First-principles data

C6H4ClNO2 [#1] was studied in r²SCAN+D3(BJ), where its unit-cell volume equals 151.8 Å³ and its number of atoms in the cell equals 14.

Sr2BiNbO6 [#146] was studied in r2SCAN meta-GGA, where its unit-cell volume (hexagonal axes) equals 469.5 Å³ and its number of formula units Z equals 3.

Within GGA-PBE, ZnAl6SnN8 [Pm] is found to have a unit-cell volume of 182.4 Å³, a number of formula units Z of 1 and a volume per atom of 11.40 Å³.

titanium trialuminide (TiAl3) [#12] was studied in EAM (force field), where its unit-cell volume (16 atoms) equals 262.8 Å³.

CaSrSTe [R3m] was studied in MS1, where its unit-cell volume (hexagonal axes, 12 atoms) equals 366.2 Å³.

Within r2SCAN meta-GGA, Mg2BeB5 [#166] is found to have a unit-cell volume (hexagonal axes, Z = 6) of 426.2 Å³.

Within GGA-PBE, Pb2ZrTiO6 [Amm2] is found to have a unit-cell volume (20 atoms) of 287.0 Å³.

Within r²SCAN+D3(BJ), RbBrF2 [#194] is found to have a unit-cell volume of 211.9 Å³ and a number of atoms in the cell of 8.

HfZr2GeS8 [#25] was studied in GGA-PBE, where its unit-cell volume equals 319.2 Å³ and its number of atoms in the cell equals 12.

NbSb3O8 [#7] was studied in r2SCAN meta-GGA, where its unit-cell volume equals 321.4 Å³ and its number of formula units Z equals 2.

Within PET-OMat-S (machine-learned potential), tantalum(V) oxide (Ta2O5) [#25] is found to have a unit-cell volume (Z = 2) of 179.0 Å³.

Within PET-MAD-S 1.6 (machine-learned potential), YGaN2 [#123] is found to have a unit-cell volume of 50.20 Å³, a number of atoms in the cell of 4 and a volume per atom of 12.55 Å³.

Within r²SCAN+D3(BJ), AlB3N4 [#115] is found to have a unit-cell volume (Z = 1) of 54.86 Å³.

Within r²SCAN+rVV10, Hf3Co4Zn [#166] is found to have a unit-cell volume (hexagonal axes, 24 atoms) of 347.0 Å³.

Within r2SCAN meta-GGA, Y2PdCu3Al4 [#115] is found to have a unit-cell volume (10 atoms) of 173.7 Å³.

Within GFN1-xTB (tight binding), Ti [P6/mmm] is found to have a unit-cell volume of 54.54 Å³, a number of atoms in the cell of 3 and a volume per atom of 18.18 Å³.

CdInAlO4 [#74] was studied in GGA-PBE, where its unit-cell volume equals 350.2 Å³ and its number of formula units Z equals 4.

Within GGA-PBEsol, Rb2Be2BrCl5 [Cm] is found to have a unit-cell volume (20 atoms) of 555.4 Å³.

ordered Mg0.5Zn0.5O [#65] was studied in MACE-MPA-0 (machine-learned potential), where its unit-cell volume equals 205.0 Å³ and its number of atoms in the cell equals 16.

Within optB86b-vdW, InAlTe2 [#156] is found to have a unit-cell volume of 135.7 Å³ and a number of formula units Z of 1.

Within MACE-MPA-0 (machine-learned potential), gallium bismide (GaBi) [#10] is found to have a unit-cell volume (Z = 1) of 52.37 Å³.

BaBi2O6 [#162] was studied in r2SCAN meta-GGA, where its unit-cell volume (Z = 1) equals 157.3 Å³.

Ba2SrMg2As4 [#12] was studied in r2SCAN meta-GGA, where its unit-cell volume equals 514.7 Å³, its number of atoms in the cell equals 18 and its volume per atom equals 28.59 Å³.

Hf3NiRh2Ga3 [#189] was studied in r2SCAN meta-GGA, where its unit-cell volume equals 144.8 Å³ and its number of atoms in the cell equals 9.